B2 YIn (#221) was studied in DFT-r2SCAN, where its mean Bader basin volume V$_{Bader}$ of Y equals 18.6 Å³ and its mean Bader basin volume V$_{Bader}$ of In equals 34.3 Å³.
Within DFT-r2SCAN, Ac$_3$O$_4$At (#123) is found to have a mean Bader basin volume V$_{Bader}$ of Ac of 24.3 Å³, a mean Bader basin volume V$_{Bader}$ of O of 16.1 Å³ and a mean Bader basin volume V$_{Bader}$ of At of 52.6 Å³.
Within DFT-r2SCAN, La3Ir2PdSn3 (P-62m) is found to have a mean Bader basin volume V$_{Bader}$ of La of 21.1 Å³, a mean Bader basin volume V$_{Bader}$ of Ir of 27.0 Å³, a mean Bader basin volume V$_{Bader}$ of Pd of 21.6 Å³ and a mean Bader basin volume V$_{Bader}$ of Sn of 23.6 Å³.
NiCu$_6$Zn$_5$ (#71) was studied in DFT-r2SCAN, where its mean Bader basin volume V$_{Bader}$ of Ni equals 12.1 Å³, its mean Bader basin volume V$_{Bader}$ of Cu equals 12.3 Å³ and its mean Bader basin volume V$_{Bader}$ of Zn equals 12.0 Å³.
Within DFT-r2SCAN, Cs$_2$TaF$_7$ (#15) is found to have a mean Bader basin volume V$_{Bader}$ of Cs of 36.0 Å³, a mean Bader basin volume V$_{Bader}$ of Ta of 8.5 Å³ and a mean Bader basin volume V$_{Bader}$ of F of 15.3 Å³.
Ca2VO3 (P-3m1) was studied in r²SCAN+U, where its mean Bader basin volume V$_{Bader}$ of Ca equals 11.1 Å³, its mean Bader basin volume V$_{Bader}$ of V equals 10.5 Å³ and its mean Bader basin volume V$_{Bader}$ of O equals 13.7 Å³.
Within DFT-r2SCAN, Ag5VS4Br2 (Amm2) is found to have a mean Bader basin volume V$_{Bader}$ of Ag of 20.4 Å³, a mean Bader basin volume V$_{Bader}$ of V of 10.0 Å³, a mean Bader basin volume V$_{Bader}$ of S of 24.9 Å³ and a mean Bader basin volume V$_{Bader}$ of Br of 30.1 Å³.
TlAgAcCl$_5$ (#15) was studied in r²SCAN+rVV10, where its mean Bader basin volume V$_{Bader}$ of Tl equals 31.4 Å³, its mean Bader basin volume V$_{Bader}$ of Ag equals 22.9 Å³, its mean Bader basin volume V$_{Bader}$ of Ac equals 24.6 Å³ and its mean Bader basin volume V$_{Bader}$ of Cl equals 33.9 Å³.
TlCuPO$_4$ (#15) was studied in r²SCAN+U, where its mean Bader basin volume V$_{Bader}$ of Tl equals 30.8 Å³, its mean Bader basin volume V$_{Bader}$ of Cu equals 11.9 Å³, its mean Bader basin volume V$_{Bader}$ of P equals 2.8 Å³ and its mean Bader basin volume V$_{Bader}$ of O equals 14.8 Å³.
Within DFT-r2SCAN, La$_4$NiSb (#11) is found to have a mean Bader basin volume V$_{Bader}$ of La of 30.2 Å³, a mean Bader basin volume V$_{Bader}$ of Ni of 27.5 Å³ and a mean Bader basin volume V$_{Bader}$ of Sb of 44.7 Å³.
CaMgSn (#62) was studied in DFT-r2SCAN, where its mean Bader basin volume V$_{Bader}$ of Ca equals 16.0 Å³, its mean Bader basin volume V$_{Bader}$ of Mg equals 8.5 Å³ and its mean Bader basin volume V$_{Bader}$ of Sn equals 56.3 Å³.
YRu$_2$Ga$_2$C (#123) was studied in DFT-r2SCAN, where its mean Bader basin volume V$_{Bader}$ of Y equals 15.5 Å³, its mean Bader basin volume V$_{Bader}$ of Ru equals 16.5 Å³, its mean Bader basin volume V$_{Bader}$ of Ga equals 16.5 Å³ and its mean Bader basin volume V$_{Bader}$ of C equals 10.0 Å³.
Mg$_3$AgGa$_2$ (#123) was studied in DFT-r2SCAN, where its mean Bader basin volume V$_{Bader}$ of Mg equals 6.5 Å³, its mean Bader basin volume V$_{Bader}$ of Ag equals 30.3 Å³ and its mean Bader basin volume V$_{Bader}$ of Ga equals 30.5 Å³.
LaAu3Al7 (R-3c) was studied in DFT-r2SCAN, where its mean Bader basin volume V$_{Bader}$ of La equals 21.0 Å³, its mean Bader basin volume V$_{Bader}$ of Au equals 35.2 Å³ and its mean Bader basin volume V$_{Bader}$ of Al equals 11.0 Å³.
Mg$_{12}$Pd$_6$Ga (#148) was studied in DFT-r2SCAN, where its mean Bader basin volume V$_{Bader}$ of Mg equals 7.6 Å³, its mean Bader basin volume V$_{Bader}$ of Pd equals 37.1 Å³ and its mean Bader basin volume V$_{Bader}$ of Ga equals 27.1 Å³.
Within r²SCAN+U, Sr2TiMoO6 (strontium titanium molybdenum oxide) (No. 14) is found to have a mean Bader basin volume V$_{Bader}$ of Sr of 15.7 Å³, a mean Bader basin volume V$_{Bader}$ of Ti of 6.7 Å³, a mean Bader basin volume V$_{Bader}$ of Mo of 10.1 Å³ and a mean Bader basin volume V$_{Bader}$ of O of 12.6 Å³.
RbInZrBr6 (P-31c) was studied in r²SCAN+rVV10, where its mean Bader basin volume V$_{Bader}$ of Rb equals 29.3 Å³, its mean Bader basin volume V$_{Bader}$ of In equals 31.6 Å³, its mean Bader basin volume V$_{Bader}$ of Zr equals 12.8 Å³ and its mean Bader basin volume V$_{Bader}$ of Br equals 41.6 Å³.
NH4H2PO4 (P212121) was studied in r²SCAN+rVV10, where its mean Bader basin volume V$_{Bader}$ of N equals 17.1 Å³, its mean Bader basin volume V$_{Bader}$ of H equals 2.1 Å³, its mean Bader basin volume V$_{Bader}$ of P equals 2.9 Å³ and its mean Bader basin volume V$_{Bader}$ of O equals 18.5 Å³.
Within DFT-r2SCAN, PdPtGa$_2$ (#4) is found to have a mean Bader basin volume V$_{Bader}$ of Pd of 16.5 Å³, a mean Bader basin volume V$_{Bader}$ of Pt of 19.3 Å³ and a mean Bader basin volume V$_{Bader}$ of Ga of 11.7 Å³.
Mg$_2$ZrCu$_9$ (#166) was studied in DFT-r2SCAN, where its mean Bader basin volume V$_{Bader}$ of Mg equals 6.1 Å³, its mean Bader basin volume V$_{Bader}$ of Zr equals 15.3 Å³ and its mean Bader basin volume V$_{Bader}$ of Cu equals 15.3 Å³.
TmPd2Sn (Fm-3m) was studied in DFT-r2SCAN, where its mean Bader basin volume V$_{Bader}$ of Tm equals 14.1 Å³, its mean Bader basin volume V$_{Bader}$ of Pd equals 20.1 Å³ and its mean Bader basin volume V$_{Bader}$ of Sn equals 20.4 Å³.
Ca$_2$Ni$_5$Zn$_{12}$ (#166) was studied in DFT-r2SCAN, where its mean Bader basin volume V$_{Bader}$ of Ca equals 13.6 Å³, its mean Bader basin volume V$_{Bader}$ of Ni equals 13.4 Å³ and its mean Bader basin volume V$_{Bader}$ of Zn equals 15.3 Å³.
Within r²SCAN+rVV10, TlMnNpSe3 (P21/m) is found to have a mean Bader basin volume V$_{Bader}$ of Tl of 31.2 Å³, a mean Bader basin volume V$_{Bader}$ of Mn of 13.9 Å³, a mean Bader basin volume V$_{Bader}$ of Np of 21.9 Å³ and a mean Bader basin volume V$_{Bader}$ of Se of 34.5 Å³.
Sc$_6$NiRu$_2$ (#69) was studied in DFT-r2SCAN, where its mean Bader basin volume V$_{Bader}$ of Sc equals 14.3 Å³, its mean Bader basin volume V$_{Bader}$ of Ni equals 26.7 Å³ and its mean Bader basin volume V$_{Bader}$ of Ru equals 32.1 Å³.